Simulation summary

formula  space group  theory  result
rhombohedral RbClO₃  R3m, No. 160  PBE  volume of the conventional unit cell (hexagonal axes, 15 atoms) 301.8 Å³
monoclinic Sc₃AsTe₂  C2/m, No. 12  r2SCAN  cell volume V (24 atoms) 572.2 Å³
tetragonal Al₃InSb₂As₂  P4̄m2, No. 115  r2SCAN  conventional cell volume 219.9 Å³; number of formula units Z 1
monoclinic Rb₂GeO₂Se  C2/m, No. 12  r2SCAN+rVV10  unit cell volume 592.8 Å³; number of formula units Z 4; volume per atom 24.70 Å³
tetragonal Sn₂SrPbO₆  P4/mmm, No. 123  r2SCAN  conventional cell volume 135.2 Å³; number of atoms in the cell 10; volume per atom 13.52 Å³
cubic ReTiBa₂O₆  Fm3̄m, No. 225  r2SCAN+U  cell volume V 519.6 Å³; number of atoms in the cell 40; volume per atom 12.99 Å³
orthorhombic ZrCaRbF₇  Cmcm, No. 63  r2SCAN  volume of the unit cell 654.4 Å³; number of atoms in the cell 40; volume per atom 16.36 Å³
Ba3Ta5O15  P4/mbm  r2SCANh  unit cell volume 631.6 Å³; number of atoms in the cell 46
trigonal WNbS₂Se₂  P3m1, No. 156  PBE+D3(BJ)  unit-cell volume 115.3 Å³; number of formula units Z 1
2H-TaS2  P63/mmc  PBE+D3(BJ)  unit-cell volume (6 atoms) 110.7 Å³; volume per atom 18.45 Å³
orthorhombic ZnPb₂O₃  Cmc2₁, No. 36  HSE06  volume of the unit cell 464.2 Å³; number of formula units Z 4; volume per atom 19.34 Å³
Cd5MgSe4Te2  P3m1  HSE06  volume of the conventional unit cell 367.1 Å³; number of formula units Z 1
GaAlN2  R3m  PET-OMAD-S (machine-learned potential)  volume of the conventional unit cell (hexagonal axes) 131.2 Å³; number of formula units Z 3; volume per atom 10.94 Å³
elpasolite LuLiCs₂Cl₆  -  PET-OMat-S (machine-learned potential)  volume of the conventional unit cell (Z = 4) 1168 Å³
orthorhombic W₂NbTaSe₈  Pmm2, No. 25  PBE+D3(BJ)  unit cell volume 246.6 Å³; number of formula units Z 1
CuAu-ordered InAgSe₂  -  r2SCAN+D3(BJ)-ATM  cell volume (4 atoms) 110.6 Å³
tetragonal SnHg₂Se₄  I4̄, No. 82  r2SCAN+rVV10  unit cell volume 394.2 Å³; number of atoms in the cell 14
orthorhombic Ga₂BaSe₂Te₂  Cccm, No. 66  PET-MAD-S 1.6 (machine-learned potential)  unit cell volume (28 atoms) 917.3 Å³
orthorhombic NiScB₂  Pnma, No. 62  r2SCAN  volume of the conventional unit cell 164.8 Å³; number of formula units Z 4
NaTaSi2P4  R3m  r2SCAN  cell volume (hexagonal axes, Z = 3) 448.8 Å³
trigonal GaTm₂SiSe₄  P3̄m1, No. 164  r2SCAN  volume of the unit cell (16 atoms) 426.4 Å³; volume per atom 26.65 Å³
tetragonal CrRb₃O₈  I4̄2m, No. 121  vdW-DF2  unit-cell volume (24 atoms) 403.4 Å³
triclinic NiMn₅O₈  P1, No. 1  PBE+U  cell volume 159.7 Å³; number of formula units Z 1; volume per atom 11.41 Å³
tetragonal AgAuCa₂  P4/mmm, No. 123  rev-vdW-DF2  unit cell volume 96.36 Å³; number of atoms in the cell 4